## strontium thioaluminate (SrAl₂S₄) in Cccm, no. 66
r²SCAN results
ratio of bulk modulus to shear modulus: 1.60
compressional wave velocity: 5.23 km/s
transverse speed of sound: 3.05 km/s
average speed of sound: 3.39 km/s
Debye temperature: 351 K
minimum phonon thermal conductivity: 0.76 W/(m K)

## Ag₂BaGeSSe₃ in Cm, no. 8
r2SCAN+rVV10 shifted to the HSE06 gap results
calculated absorption onset energy minus bandgap: 1.28 eV
energy at which direct absorption first reaches 10 per micrometre: 2.83 eV
direct-transition absorption coefficient α(589 nm): 0.15 per μm
η_max of an ideal 0.5 μm thick solar cell (direct transitions only): 6.3 %